Calculated properties

r²SCAN predicts that BaHf3N4 (space group P63/mmc) has a nearest-neighbour Hf–N distance of 2.17 angstrom and a nearest-neighbour Ba–N distance of 2.81 angstrom. r²SCAN+rVV10 gives RhAu8 (space group I4/mmm) (remark: doubtful: it includes the strain energy of another functional's geometry) a ΔE_f of 0.05 eV/atom. r²SCAN+U shifted to the HSE06 gap predicts that Na2MnFe2(PO4)3 (space group C2/c) has a calculated absorption onset energy minus bandgap of 0.00 eV, a direct absorption onset at α = 10 μm⁻¹ of 1.10 eV, a 589 nm absorption coefficient due to k-conserving transitions of 0.58 per μm and a maximum theoretical PV efficiency for a 0.5-micrometer-thick absorber (direct absorption only) of 12.9 %. r²SCAN with hybrid band edges predicts that B0.9Si0.1O1.55 on top of GaN (remark: a learned potential made the glass) has a hole barrier height of 3.035 eV. vdW-DF2 gives Ca2SF2 (space group No. 164) (+1.5% shear strain between [0001] and [1-100]) (remark: without LO-TO splitting) a maximum zone-center phonon frequency (no LO-TO splitting) of 319 1/cm. r²SCAN gives CuV5 (space group No. 65) a V–V nearest-neighbor distance of 2.52 angstrom and a nearest-neighbour V–Cu distance of 2.60 angstrom. MACE-MPA-0 (machine-learned potential) predicts that In2ScYN4 (space group No. 166) has a softest optical mode frequency at q = 0 (negative if unstable) of 67.38 1/cm. r²SCAN+rVV10 gives C8H6Br2I3S6 (space group Cmcm) a ΔE_f of 0.10 eV/atom. a fit to the RPA's screening (on r²SCAN's bands) predicts that ZnCd2S3 (space group No. 44) has a reciprocal screening length of 1.25 Å⁻¹. r²SCAN predicts that stannite Cu2HgSnSe4 (space group I-42m) has a 298 K rms displacement ⟨u_c²⟩^(1/2) of copper atoms of 0.151 angstrom, an rms displacement of Cu perpendicular to c at 298 K of 0.139 angstrom, a 298 K rms displacement ⟨u_c²⟩^(1/2) of mercury atoms of 0.152 angstrom, an rms displacement of Hg perpendicular to c at 298 K of 0.156 angstrom, a 298 K rms displacement ⟨u_c²⟩^(1/2) of tin atoms of 0.103 angstrom and an rms displacement of Sn perpendicular to c at 298 K of 0.105 angstrom. r²SCAN+U predicts that Zn2Fe3VO8 (space group C2/m) has a F_vib including zero-point energy at 50 K of 65 meV/atom, a F_vib including zero-point energy at 100 K of 64 meV/atom, a F_vib including zero-point energy at 200 K of 56 meV/atom, a F_vib including zero-point energy at 298 K of 41 meV/atom, a F_vib including zero-point energy at 600 K of -41 meV/atom and a F_vib including zero-point energy at 1000 K of -206 meV/atom. r²SCAN gives Pt4Pd5Mg2 (space group No. 2) a cell volume per atom of 15.2 Å³ per atom.